Calculations on the neutral titanium vacancy in TiIrAl₃ [Pm3̄m, No. 221] (30-atom host supercell) with PBEsol+DMFT yield a maximum long-time d-shell magnetic moment in the paramagnetic phase of 0.449 μB and a maximum short-time (τ = 0) d-shell moment of 1.716 μB.

Calculations on Sn3As2Te2S4 [R-3m] with r2SCAN+rVV10 yield a convex hull distance ΔE_hull of 87 meV atom⁻¹, an E_coh per atom of 3.33 eV per atom, a crystallographic density Dx of 5.42 g/cm^3 and a spin-orbit-corrected formation energy per atom of -0.243 eV per atom.

Calculations on a (112̄0)-oriented surface of CaLa₃Al₆Th₂O₁₈ [P321, No. 150] with r2SCAN+U yield a surface energy σ of 1.4 J m-2.

With r2SCAN+U, we obtain for MgMnP₂O₇ [P1̄, No. 2] a Pugh ratio (K/G) of 2.05, a longitudinal acoustic velocity of 7.60 km s⁻¹, a vt of 4.13 km s⁻¹, a mean sound speed of 4.61 km s⁻¹, a Debye temperature TD of 617 K and a lower limit of lattice thermal conductivity of 1.8 W/mK.

With HSE06 hybrid DFT, we obtain for SiTe [R3m] a theoretical Eg (direct) of 0.37 eV.

Calculations on ReH₂Br₆ [P2₁/c, No. 14] with r2SCAN+rVV10 shifted to the HSE06 gap yield a theoretical absorption threshold measured from the band-gap energy of 0.06 eV, a direct absorption edge (α = 10 μm⁻¹) of 2.56 eV, a coefficient of direct absorption for 589 nm light of 0.00 per μm and a maximum theoretical PV efficiency for a 0.5-micrometer-thick absorber (direct absorption only) of 12.6 %.

With r2SCAN0, we obtain for rhombohedral bismuth iron oxide (+1.8% [11̄00]/[112̄0] shear strain) a theoretical E_gap of 4.8 eV.

Calculations on Sc₂Al [I4/mmm, No. 139] with r2SCAN meta-GGA yield a reflectance at 450 nm of 44 %, a reflectance at 550 nm of 48 %, a reflectance at 633 nm of 62 % and a reflectance at 650 nm of 63 %.

Calculations on a neutral B vacancy in LaBN2 [P-1] (B-rich) with r2SCAN meta-GGA yield a formation enthalpy of 5.8 eV.

With r2SCAN meta-GGA, we obtain for a (101̄0)-oriented surface of Tc₃Ni [P6₃/mmc, No. 194] (NSP calculation) a surface energy σ of 2.8 J m-2.

With r2SCAN meta-GGA, we obtain for La₃Mg₂In₄ [C2/m, No. 12] (remark: metallic, and in good metals electrons carry most of the heat) a Pugh ratio (K/G) of 1.41, a longitudinal acoustic velocity of 4.00 km s⁻¹, a vt of 2.42 km s⁻¹, a mean sound speed of 2.67 km s⁻¹, a Debye temperature TD of 260 K and a lower limit of lattice thermal conductivity of 0.52 W/mK.

With r2SCAN meta-GGA, we obtain for HfPtAl [P6̄2m, No. 189] an absorptive part of the interband relative permittivity at 0.5 eV of 41, an absorptive part of the interband relative permittivity at 0.75 eV of 35, an absorptive part of the interband relative permittivity at 1 eV of 37, an absorptive part of the interband relative permittivity at 1.25 eV of 20, an absorptive part of the interband relative permittivity at 1.5 eV of 28 and an absorptive part of the interband relative permittivity at 2 eV of 22.

Calculations on amorphous Ti56Ta37Lu7 oxide with r2SCAN+rVV10 (remark: a learned potential made the glass) yield a mass density ρm of 5.92 g/cm^3.

With r2SCAN+rVV10, we obtain for K₂LiTiAs₂ [Ibam, No. 72] a ⟨q_Bader⟩(K) of 0.74 e, a ⟨q_Bader⟩(Li) of 0.87 e, a ⟨q_Bader⟩(Ti) of 1.34 e and a ⟨q_Bader⟩(As) of -1.85 e.

Calculations on Ba2Au6GaSi2 [R-3m] with r2SCAN meta-GGA yield an unscreened Drude plasma energy of 3.26 eV, a lowest bare plasma energy over all polarisations of 3.08 eV, a lowest-energy plasmon of 10.22 eV, a −ε1/ε2 at 633 nm of 0.17, a solar energy absorption of an opaque layer of 44 % and a daylight transmission at 10 nm thickness of 33 %.

Calculations on shortite Na₂Ca₂(CO₃)₃ (temp. 300 K) with r2SCAN meta-GGA yield a lattice thermal conductivity along the b axis within a single 100 nm grain of 1.6 W/mK and a lattice thermal conductivity along the c axis within a single 100 nm grain of 1.3 W/mK.